Compound  Symmetry  System  Method  Remark  Result
rhombohedral ordered MoSn0.5Si0.5  R3m  -  DFT (PBEsol)  -  energy of formation 0.1 eV/atom
monoclinic ordered Cs0.2Rb0.4K0.4H  C2/m  -  HSE06 hybrid DFT  doubtful  hole mass (harmonic mean over directions) 0.953 m_e
cubic MgPtAgIn  F-43m  -  HSE06 hybrid DFT  -  lowest optical phonon at the zone centre (negative if imaginary) 80.68 cm⁻¹
tetragonal ordered CaMg0.5Zn1.5Ge2  P-4m2  -  r2SCAN meta-GGA  -  interband ε2 (3 eV) 23; interband ε2 (5 eV) 6.8
hexagonal Tb3H5Se2  P63/mmc  -  r2SCAN meta-GGA  -  bulk modulus 89 GPa
YbOBr  P4/nmm  -  r2SCAN+rVV10  -  mean Bader basin volume (Yb) 13.3 Å³; mean Bader basin volume (O) 11.6 Å³; mean Bader basin volume (Br) 33.5 Å³
orthorhombic TaRh(1 0 0) surface  Pmma  20.4 Å thick film  DFT (PBEsol)  -  surface energy 2.5 J/m2
LiYMgWN4  Pna21  -  r2SCAN meta-GGA  -  volume 14 Å³/atom
cubic LaYIr4  F-43m  -  r2SCAN meta-GGA  metallic, and in good metals electrons carry most of the heat  electronic thermal conductivity by Wiedemann Franz at 300 K 9.4 W/(m K); bulk over shear modulus 2.61; longitudinal sound speed 4.48 km/s; transverse sound speed 2.26 km/s; mean sound speed 2.53 km/s; Debye temperature 285 K; minimum lattice thermal conductivity 0.72 W/(m K)
MnNiP2  Pmc21  -  r2SCAN with spin–orbit coupling  -  orbital moments (spins along a, Ni) -0.001 μB; orbital moments (spins along b, Ni) -0.004 μB
hexagonal ordered Ba0.5Sr0.5GaGe  P63/mmc  -  r2SCAN meta-GGA  -  mean Bader basin volume (Ba) 29.0 Å³; mean Bader basin volume (Sr) 20.1 Å³; mean Bader basin volume (Ga) 24.4 Å³; mean Bader basin volume (Ge) 30.0 Å³
NbTi2Si2C5  P3m1  Ge substituting for C (next to 3 Si and 1 Ti), 1 in 15  HISS  -  density of states within about 0.4 eV of the Fermi level 0.228 states/eV per atom